DFT results

Crystal	Space group	System	Functional	Remark	Substitution energy E_sub [eV]
PbCdI4	C2/m	Bi substituting for Cd, 1 in 6	HSE06+D3(BJ)	doubtful: a missing or small moment may come from starting with too little spin, or none	2.12
Ca2AuGe2	C2/m	Sr substituting for Ca (11-fold site), 1 in 12	MACE-MPA-0 (machine-learned potential)	-	0.15
Pb2Se3Sn	P2/m, No. 10	S replacing Se (S_Se) (site 3 of 4), 1 of 12 replaced	LDA	doubtful: it includes the strain energy of another functional's geometry	-0.14
Ga4GeSe7	Pc, No. 7	Sb replacing Se (Sb_Se) (site 2 of 7), 1 of 28 replaced	SevenNet-l3i5 (machine-learned potential)	-	1.24
Ag2SnZn2	P4/mbm, No. 127	Au replacing Zn (Au_Zn), 1 of 12 replaced	HSE06	doubtful	-0.52
ordered In0.5Ga0.5P0.5Sb0.5	P3m1, No. 156	S replacing P (S_P), 1 of 9 replaced	r²SCAN+rVV10	doubtful	0.01
Cs3I6La	P4_2/m, No. 84	K replacing Cs (K_Cs) (next to 2 Cs and 8 I), 1 of 12 replaced	PET-OMAD-S (machine-learned potential)	-	0.30
Ba2Au4ZnGa3	C222	Pb substituting for Ga (4-fold site), 1 in 9	r²SCAN+rVV10	-	0.25
Ta2Nb10Sn3As	Pmmm	Sb substituting for Sn (next to 12 Nb), 1 in 6	HSE06	-	-0.68
BFeTa	P31m, No. 157	C replacing B (C_B) (6-fold site), 1 of 9 replaced	PBEsol	-	1.32
YNi3Cu2	P6/mmm	Al substituting for Ni, 1 in 18	PBEsol	-	-0.88
MgS7Zn6	R3m, No. 160	N replacing S (N_S) (site 7 of 7), 1 of 21 replaced	HSE06	doubtful: it includes the strain energy of another functional's geometry	3.86
MgY2	P4/mmm, No. 123	La replacing Y (La_Y) (13-fold site), 1 of 16 replaced	r2SCAN	-	0.00
AuCaScSe3	P2_1/m, No. 11	Ag replacing Ca (Ag_Ca), 1 of 4 replaced	r2SCAN	-	4.13
corundum-type In2S3	-	Se replacing S (Se_S), 1 of 24 replaced	MS0	doubtful: it includes the strain energy of another functional's geometry	0.25
ordered CdSnAs1.5Sb0.5	C2, No. 5	P replacing As (P_As) (site 1 of 2), 1 of 12 replaced	r²SCAN+SOC	doubtful: it includes the strain energy of another functional's geometry	0.08
Co2InY	Pmma, No. 51	Cd replacing In (Cd_In), 1 of 8 replaced	r²SCAN+rVV10	doubtful: it includes the strain energy of another functional's geometry	0.24
InN	F-43m	P substituting for In, 1 in 16	rev-vdW-DF2	doubtful: it includes the strain energy of another functional's geometry	-0.16
BaIn9Rh2	P6/mmm, No. 191	Cd replacing In (Cd_In) (10-fold site), 1 of 18 replaced	r²SCAN+SOC	doubtful: it includes the strain energy of another functional's geometry	0.06
Sr-åkermanite (MgO7Si2Sr2)	-	Lu replacing Sr (Lu_Sr), 1 of 8 replaced	PBEsol	doubtful	1.91
Bi2Ge3S6	Cm, No. 8	As replacing S (As_S) (site 3 of 6), 1 of 18 replaced	LDA	doubtful: it includes the strain energy of another functional's geometry	0.51
Heusler MnCo2Si	Fm-3m	Pd substituting for Co, 1 in 16	r2SCAN	-	0.26
Al3NP2	Imm2, No. 44	O replacing N (O_N), 1 of 9 replaced	MACE-MPA-0 (machine-learned potential)	-	-2.34
rhombohedral LiNbO3	R3c, No. 161	As replacing Nb (As_Nb), 1 of 8 replaced	r2SCAN	-	6.33
6R-TaS2	R3m	Cd substituting for Ta (site 2 of 2), 1 in 8	rVV10	-	3.71
As3Sc4Se	Pm-3m, No. 221	Br replacing Se (Br_Se), 1 of 4 replaced	SG4	-	1.16
AgInSn2	P4/mmm	Cd substituting for Ag, 1 in 9	PET-OMat-S (machine-learned potential)	-	0.09
Ni3Au4	I4/mmm	Pd substituting for Au (13-fold site), 1 in 20	r2SCAN	-	-0.28
CoSi2Zr	Immm, No. 71	vanadium replacing Zr (14-fold site), 1 of 8 replaced	r2SCAN	-	2.63
GeHf2	I4/mcm, No. 140	As replacing Ge (As_Ge), 1 of 8 replaced	MS0	doubtful: it includes the strain energy of another functional's geometry	-0.52
Cl9Nb2S4Tl5	Immm, No. 71	Cd replacing Tl (Cd_Tl) (6-fold site), 1 of 10 replaced	SevenNet-l3i5 (machine-learned potential)	-	0.17
Mg2FeCo3	R-3m	Zn substituting for Co, 1 in 12	MACE-MPA-0 (machine-learned potential)	-	-0.21